Computed values

According to r²SCAN+U, Ni2La2O5 (space group #84) has a bulk modulus divided by modulus of rigidity of 2.33, a compressional wave velocity of 5.87 km/s, a speed of sound (transverse waves) of 3.07 km/s, a Debye-averaged speed of sound of 3.43 km/s, a Debye temperature of 433 K and a κ_min of 1.2 W/m·K.
According to DFT-r2SCAN, Y3SbO7 (space group #2) has a bulk modulus divided by modulus of rigidity of 1.87, a compressional wave velocity of 6.97 km/s, a speed of sound (transverse waves) of 3.89 km/s, a Debye-averaged speed of sound of 4.34 km/s, a Debye temperature of 546 K and a κ_min of 1.5 W/m·K.
At the r²SCAN+rVV10 level, C4H11GaN2S2 (space group #14) shows a bulk modulus divided by modulus of rigidity of 2.47, a compressional wave velocity of 4.09 km/s, a speed of sound (transverse waves) of 2.10 km/s, a Debye-averaged speed of sound of 2.35 km/s, a Debye temperature of 328 K and a κ_min of 1.0 W/m·K.
At the DFT-r2SCAN level, InPd2Eu2 (space group #15) (remark: metallic, and in good metals electrons carry most of the heat) shows a bulk modulus divided by modulus of rigidity of 2.70, a compressional wave velocity of 3.28 km/s, a speed of sound (transverse waves) of 1.63 km/s, a Debye-averaged speed of sound of 1.83 km/s, a Debye temperature of 189 K and a κ_min of 0.44 W/m·K.
According to DFT-r2SCAN, BaCu2S2 (space group Pnma) has a bulk modulus divided by modulus of rigidity of 2.08, a compressional wave velocity of 4.61 km/s, a speed of sound (transverse waves) of 2.50 km/s, a Debye-averaged speed of sound of 2.79 km/s, a Debye temperature of 309 K and a κ_min of 0.74 W/m·K.
According to r²SCAN+rVV10, C16H28Cl2N4PdS2 (space group #2) has a bulk modulus divided by modulus of rigidity of 2.45, a compressional wave velocity of 3.29 km/s, a speed of sound (transverse waves) of 1.69 km/s, a Debye-averaged speed of sound of 1.89 km/s, a Debye temperature of 263 K and a κ_min of 0.81 W/m·K.
At the DFT-r2SCAN level, CsHS2O7 (space group P-1) shows a bulk modulus divided by modulus of rigidity of 2.01, a compressional wave velocity of 2.60 km/s, a speed of sound (transverse waves) of 1.42 km/s, a Debye-averaged speed of sound of 1.59 km/s, a Debye temperature of 187 K and a κ_min of 0.48 W/m·K.
At the DFT-r2SCAN level, Ni2HoB2 (space group #15) (remark: metallic, and in good metals electrons carry most of the heat) shows a bulk modulus divided by modulus of rigidity of 2.37, a compressional wave velocity of 5.69 km/s, a speed of sound (transverse waves) of 2.95 km/s, a Debye-averaged speed of sound of 3.31 km/s, a Debye temperature of 432 K and a κ_min of 1.2 W/m·K.
At the DFT-r2SCAN level, HfPd5Ag2 (space group I4/mmm) (remark: metallic, and in good metals electrons carry most of the heat) shows a bulk modulus divided by modulus of rigidity of 2.72, a compressional wave velocity of 4.43 km/s, a speed of sound (transverse waves) of 2.20 km/s, a Debye-averaged speed of sound of 2.47 km/s, a Debye temperature of 292 K and a κ_min of 0.77 W/m·K.
According to DFT-r2SCAN, Ag2PdGaF6 (space group P-1) has a bulk modulus divided by modulus of rigidity of 3.50, a compressional wave velocity of 3.90 km/s, a speed of sound (transverse waves) of 1.78 km/s, a Debye-averaged speed of sound of 2.00 km/s, a Debye temperature of 252 K and a κ_min of 0.74 W/m·K.
At the DFT-r2SCAN level, Nb10Si6B (space group #162) (remark: metallic, and in good metals electrons carry most of the heat) shows a bulk modulus divided by modulus of rigidity of 1.60, a compressional wave velocity of 7.39 km/s, a speed of sound (transverse waves) of 4.32 km/s, a Debye-averaged speed of sound of 4.79 km/s, a Debye temperature of 573 K and a κ_min of 1.4 W/m·K.
According to DFT-r2SCAN, GaZn2Ir (space group #194) (remark: metallic, and in good metals electrons carry most of the heat) has a bulk modulus divided by modulus of rigidity of 3.21, a compressional wave velocity of 4.38 km/s, a speed of sound (transverse waves) of 2.06 km/s, a Debye-averaged speed of sound of 2.32 km/s, a Debye temperature of 277 K and a κ_min of 0.77 W/m·K.
At the r²SCAN+U level, V2ScO6 (space group #8) shows a bulk modulus divided by modulus of rigidity of 1.44, a compressional wave velocity of 5.19 km/s, a speed of sound (transverse waves) of 3.12 km/s, a Debye-averaged speed of sound of 3.45 km/s, a Debye temperature of 433 K and a κ_min of 1.1 W/m·K.
At the DFT-r2SCAN level, CaSrBa2O4 (space group #10) shows a bulk modulus divided by modulus of rigidity of 1.83, a compressional wave velocity of 5.30 km/s, a speed of sound (transverse waves) of 2.98 km/s, a Debye-averaged speed of sound of 3.32 km/s, a Debye temperature of 375 K and a κ_min of 0.90 W/m·K.
According to DFT-r2SCAN, InLa12Si6 (space group #204) (remark: metallic, and in good metals electrons carry most of the heat) has a bulk modulus divided by modulus of rigidity of 2.62, a compressional wave velocity of 3.36 km/s, a speed of sound (transverse waves) of 1.69 km/s, a Debye-averaged speed of sound of 1.90 km/s, a Debye temperature of 180 K and a κ_min of 0.38 W/m·K.
According to DFT-r2SCAN, ZnV2O6 (space group Pbcn) has a bulk modulus divided by modulus of rigidity of 2.62, a compressional wave velocity of 7.08 km/s, a speed of sound (transverse waves) of 3.56 km/s, a Debye-averaged speed of sound of 3.99 km/s, a Debye temperature of 551 K and a κ_min of 1.7 W/m·K.
At the DFT-r2SCAN level, Sn2CuPd5 (space group #55) (remark: metallic, and in good metals electrons carry most of the heat) shows a bulk modulus divided by modulus of rigidity of 3.35, a compressional wave velocity of 4.50 km/s, a speed of sound (transverse waves) of 2.08 km/s, a Debye-averaged speed of sound of 2.34 km/s, a Debye temperature of 278 K and a κ_min of 0.77 W/m·K.
According to DFT-r2SCAN, ZnNb4B (space group #124) (remark: metallic, and in good metals electrons carry most of the heat) has a bulk modulus divided by modulus of rigidity of 1.87, a compressional wave velocity of 6.27 km/s, a speed of sound (transverse waves) of 3.51 km/s, a Debye-averaged speed of sound of 3.90 km/s, a Debye temperature of 468 K and a κ_min of 1.2 W/m·K.
At the DFT-r2SCAN level, Pd2Fe2Zr2HfAs4 (space group #6) (remark: metallic, and in good metals electrons carry most of the heat) shows a bulk modulus divided by modulus of rigidity of 2.04, a compressional wave velocity of 4.90 km/s, a speed of sound (transverse waves) of 2.67 km/s, a Debye-averaged speed of sound of 2.97 km/s, a Debye temperature of 341 K and a κ_min of 0.84 W/m·K.
At the DFT-r2SCAN level, AlRhVTi (space group #216) shows a bulk modulus divided by modulus of rigidity of 1.61, a compressional wave velocity of 6.95 km/s, a speed of sound (transverse waves) of 4.05 km/s, a Debye-averaged speed of sound of 4.49 km/s, a Debye temperature of 548 K and a κ_min of 1.4 W/m·K.
According to DFT-r2SCAN, K3NaCr2O8 (space group P-3m1) has a bulk modulus divided by modulus of rigidity of 1.75, a compressional wave velocity of 4.65 km/s, a speed of sound (transverse waves) of 2.65 km/s, a Debye-averaged speed of sound of 2.94 km/s, a Debye temperature of 350 K and a κ_min of 0.88 W/m·K.
According to DFT-r2SCAN, Fe5YP3 (space group #62) (remark: metallic, and in good metals electrons carry most of the heat) has a bulk modulus divided by modulus of rigidity of 1.75, a compressional wave velocity of 5.93 km/s, a speed of sound (transverse waves) of 3.38 km/s, a Debye-averaged speed of sound of 3.75 km/s, a Debye temperature of 471 K and a κ_min of 1.3 W/m·K.
According to DFT-r2SCAN, AuPdTeO6 (space group #15) has a bulk modulus divided by modulus of rigidity of 2.66, a compressional wave velocity of 4.80 km/s, a speed of sound (transverse waves) of 2.40 km/s, a Debye-averaged speed of sound of 2.69 km/s, a Debye temperature of 345 K and a κ_min of 0.99 W/m·K.
At the DFT-r2SCAN level, GaCu2Mg (space group #194) (remark: metallic, and in good metals electrons carry most of the heat) shows a bulk modulus divided by modulus of rigidity of 1.65, a compressional wave velocity of 5.30 km/s, a speed of sound (transverse waves) of 3.07 km/s, a Debye-averaged speed of sound of 3.41 km/s, a Debye temperature of 414 K and a κ_min of 1.1 W/m·K.
According to DFT-r2SCAN, Sr2BiRuO6 (space group P21/c) has a bulk modulus divided by modulus of rigidity of 2.43, a compressional wave velocity of 5.61 km/s, a speed of sound (transverse waves) of 2.89 km/s, a Debye-averaged speed of sound of 3.24 km/s, a Debye temperature of 398 K and a κ_min of 1.1 W/m·K.
At the DFT-r2SCAN level, GaPtNiY (space group #186) (remark: metallic, and in good metals electrons carry most of the heat) shows a bulk modulus divided by modulus of rigidity of 2.58, a compressional wave velocity of 4.13 km/s, a speed of sound (transverse waves) of 2.09 km/s, a Debye-averaged speed of sound of 2.34 km/s, a Debye temperature of 268 K and a κ_min of 0.68 W/m·K.
According to DFT-r2SCAN, ZnBiO3 (space group #2) has a bulk modulus divided by modulus of rigidity of 2.07, a compressional wave velocity of 4.47 km/s, a speed of sound (transverse waves) of 2.42 km/s, a Debye-averaged speed of sound of 2.70 km/s, a Debye temperature of 347 K and a κ_min of 0.96 W/m·K.
According to DFT-r2SCAN, AlZr6Hf (space group #123) (remark: metallic, and in good metals electrons carry most of the heat) has a bulk modulus divided by modulus of rigidity of 2.35, a compressional wave velocity of 4.59 km/s, a speed of sound (transverse waves) of 2.39 km/s, a Debye-averaged speed of sound of 2.68 km/s, a Debye temperature of 284 K and a κ_min of 0.66 W/m·K.
At the DFT-r2SCAN level, SrNdCuS3 (space group Pnma) shows a bulk modulus divided by modulus of rigidity of 1.70, a compressional wave velocity of 4.59 km/s, a speed of sound (transverse waves) of 2.64 km/s, a Debye-averaged speed of sound of 2.93 km/s, a Debye temperature of 306 K and a κ_min of 0.68 W/m·K.
According to DFT-r2SCAN, Pd2IrTa (space group #38) (remark: metallic, and in good metals electrons carry most of the heat) has a bulk modulus divided by modulus of rigidity of 2.48, a compressional wave velocity of 5.02 km/s, a speed of sound (transverse waves) of 2.57 km/s, a Debye-averaged speed of sound of 2.88 km/s, a Debye temperature of 347 K and a κ_min of 0.93 W/m·K.
According to r²SCAN+rVV10, BeZnTe2 (space group #8) has a bulk modulus divided by modulus of rigidity of 1.73, a compressional wave velocity of 4.28 km/s, a speed of sound (transverse waves) of 2.44 km/s, a Debye-averaged speed of sound of 2.72 km/s, a Debye temperature of 276 K and a κ_min of 0.59 W/m·K.
At the DFT-r2SCAN level, Ga5IrY3 (space group #189) (remark: metallic, and in good metals electrons carry most of the heat) shows a bulk modulus divided by modulus of rigidity of 1.47, a compressional wave velocity of 4.91 km/s, a speed of sound (transverse waves) of 2.93 km/s, a Debye-averaged speed of sound of 3.24 km/s, a Debye temperature of 357 K and a κ_min of 0.82 W/m·K.